Calculated properties

Q: What does PET-OMat-S (machine-learned potential) give for BaAgBi intermetallic (space group P-6m2)?
A: The volume of the unit cell (Z = 1) is 105.0 Å³.